First-principles data

According to r2SCAN, tetragonal Ag₅F₈In (I4̄, No. 82) has a unit cell volume of 369.0 Å³ and a number of atoms in the cell of 28.
At the PBEsol level, orthorhombic Ga₄IrPtSr₂ (Amm2, No. 38) shows a cell volume V (Z = 2) of 337.7 Å³.
According to PBEsol, tetragonal Ge₂InMgPd₈Pt₂ (I4/mmm, No. 139) has a cell volume V (28 atoms) of 438.9 Å³.
At the LDA level, rhombohedral CaO₈Pt₃Sr (R3m, No. 160) shows a conventional cell volume (hexagonal axes, Z = 3) of 519.1 Å³.
According to HSE06, triclinic Ga₂₇NSb₂₆ (P1, No. 1) has a unit-cell volume (Z = 1) of 1510 Å³.
According to EAM (force field), A15 Mo3Al (Pm-3n) has a cell volume V (8 atoms) of 131.8 Å³ and a volume per atom of 16.47 Å³.
According to PET-OMAD-S+D3(BJ) (machine-learned potential), tetragonal ordered In₀.₂Ga₀.₈P (I4̄m2, No. 119) has a conventional cell volume (20 atoms) of 410.4 Å³.
According to LDA, cubic NaTaO3 (Pm-3m) has a unit cell volume of 60.45 Å³ and a number of atoms in the cell of 5.